compound; space group; functional; relative energy of the zinc-blende form [meV per atom]
rock-salt LiBr; Fm-3m; DFT (r2SCAN); -4